Zr<sub>3</sub>Fe<sub>2</sub>Rh in #123; PBEsol; lowest optical phonon at the zone centre (negative if imaginary): 69.25 cm⁻¹